Simulation summary

## tetragonal LaFeCoB2 (#119)
GGA-PBEsol results
remark: doubtful: it relaxed to a cell whose proportions differ from the given one's by over 8%
unit cell volume: 130.4 Å³
number of atoms in the cell: 10

## L12 Fe3Ni (#221)
GGA-PBEsol results
unit cell volume (Z = 1): 43.49 Å³
volume per atom: 10.87 Å³

## hexagonal SrNb10SiO19 (#173)
r²SCAN results
unit cell volume: 753.3 Å³
number of formula units Z: 2

## PdSe (F-43m)
SevenNet-l3i5 (machine-learned potential) results
unit cell volume (8 atoms): 182.7 Å³
volume per atom: 22.84 Å³

## orthorhombic Th3SiC (#63)
r²SCAN results
unit cell volume (Z = 4): 483.4 Å³

## orthorhombic ZnBe2Se3 (#36)
r2SCAN+rVV10 results
unit cell volume: 448.3 Å³
number of atoms in the cell: 24
volume per atom: 18.68 Å³

## CdI2-type MgI2 (#164)
r²SCAN results
unit cell volume: 108.6 Å³
number of formula units Z: 1

## tetragonal Ti2NiPt (#99)
PET-OMat-S (machine-learned potential) results
unit cell volume (4 atoms): 59.78 Å³

## monoclinic Ba3RhAu (#11)
r²SCAN results
unit cell volume (Z = 2): 367.5 Å³

## MoPt3 (I4/mmm)
HSE results
unit cell volume (8 atoms): 119.7 Å³

## rhombohedral Cd4SSe3 (#160)
r²SCAN results
unit cell volume (hexagonal axes): 670.8 Å³
number of formula units Z: 3

## tetragonal Cu2InGaSe4 (#82)
r²SCAN results
unit cell volume: 369.8 Å³
number of formula units Z: 2

## tetragonal Mg2IrPt2Zn (#123)
r²SCAN results
unit cell volume (Z = 1): 88.08 Å³

## monoclinic ordered ZrMoSi0.25Ge0.75 (#6)
PET-OMAD-S (machine-learned potential) results
unit cell volume: 202.9 Å³
number of atoms in the cell: 12

## tetragonal NiTe (#129)
r2SCAN+rVV10 results
unit cell volume: 83.00 Å³
number of atoms in the cell: 4

## monoclinic W2Ru2Cu3Ni (#8)
MACE-MPA-0 (machine-learned potential) results
unit cell volume: 424.4 Å³
number of formula units Z: 4

## orthorhombic Ru2NiPtAl4 (#65)
r²SCAN results
unit cell volume: 208.9 Å³
number of atoms in the cell: 16

## LuNiAl (P-62m)
r²SCAN results
unit cell volume (Z = 3): 152.9 Å³

## Sr7H12At2 (P-6)
r²SCAN results
unit cell volume: 379.7 Å³
number of formula units Z: 1
volume per atom: 18.08 Å³

## orthorhombic K2Li4BiAs (#25)
MS2 results
unit cell volume: 206.8 Å³
number of formula units Z: 1

## trigonal CsK2I3 (#164)
PET-MAD-S 1.6+D3(BJ) (machine-learned potential) results
unit cell volume (Z = 1): 281.7 Å³
volume per atom: 46.95 Å³

## KPd2 (P63/mmc)
r²SCAN results
unit cell volume (12 atoms): 242.2 Å³
volume per atom: 20.18 Å³

## CsO3Br (R3m)
GGA-PBE results
unit cell volume (hexagonal axes, Z = 3): 329.5 Å³

## hexagonal Li3Sb (#194)
PET-OMAD-S (machine-learned potential) results
unit cell volume (8 atoms): 153.9 Å³
volume per atom: 19.23 Å³

## spinel MgIn2Se4
GGA-PBEsol results
unit cell volume (Z = 8): 1440 Å³

## rhombohedral Co3PdFe3 (#146)
PET-OMat-S (machine-learned potential) results
unit cell volume (hexagonal axes, 21 atoms): 251.8 Å³
volume per atom: 11.99 Å³

## hexagonal Pd8In3Bi (#187)
MACE-MPA-0 (machine-learned potential) results
unit cell volume: 213.0 Å³
number of atoms in the cell: 12
volume per atom: 17.75 Å³

## KRhF6 (R-3)
mBEEF results
unit cell volume (hexagonal axes, 24 atoms): 380.0 Å³
volume per atom: 15.83 Å³

## MoAlB MAB phase (#63)
PET-OMAD-S (machine-learned potential) results
unit cell volume: 137.6 Å³
number of atoms in the cell: 12
volume per atom: 11.46 Å³

## hexagonal PdAl2 (#189)
MS-B86bl results
unit cell volume: 136.5 Å³
number of formula units Z: 3

## GeS2 (P63/mmc)
DFT-LDA results
unit cell volume: 104.4 Å³
number of atoms in the cell: 6

## monoclinic Ni2F5 (#15)
PET-OMat-S (machine-learned potential) results
unit cell volume (28 atoms): 319.7 Å³